Calculated properties

Task: estimate the DFT-r2SCAN result for Sr2CoIrIn4 in Amm2.
Answer: mean distance from Co to its 9 nearest neighbours 2.888 Å